{"formula": "hexagonal Co1 Fe1 P1", "sg": "P-62m, no. 189", "xc": "r2SCAN meta-GGA", "ε′(633 nm)": -0.20, "imaginary part of the dielectric function at 633 nm": 27}